Crystal, Space group, System, Functional, Result
MoP, P-6m2, -, PET-OMAD-S (machine-learned potential), lowest Γ-point phonon frequency excluding acoustic modes (imaginary reported as negative) 397.0 1/cm
trigonal TiSi2C3, P3m1, +0.75% biaxial strain in the (0001) plane, DFT-HSE06, calculated bandgap energy 2.1 eV
orthorhombic Th2AsON, Cmme, -, DFT-HSE06, mean atomic volume 20 Å³/atom
orthorhombic YPd2Be3, Pmmm, -, DFT-PBEsol, density ρ 6.75 g/cm^3; D(EF) 0.44 per eV per atom